Zn$_{0.625}$Cd$_{0.375}$Se/Zn$_{0.0625}$Mg$_{0.9375}$S$_{0.5625}$Se$_{0.4375}$ heterostructure, coherently strained to (001)-oriented Zn$_{0.75}$Cd$_{0.25}$Se | HSE06 with spin–orbit coupling | conduction band lineup (Zn$_{0.0625}$Mg$_{0.9375}$S$_{0.5625}$Se$_{0.4375}$ measured from Zn$_{0.625}$Cd$_{0.375}$Se) 0.819 eV | valence band lineup (Zn$_{0.625}$Cd$_{0.375}$Se measured from Zn$_{0.0625}$Mg$_{0.9375}$S$_{0.5625}$Se$_{0.4375}$) 1.12 eV | calculated energy gap of Zn$_{0.625}$Cd$_{0.375}$Se 1.84 eV | calculated energy gap of Zn$_{0.0625}$Mg$_{0.9375}$S$_{0.5625}$Se$_{0.4375}$ 3.78 eV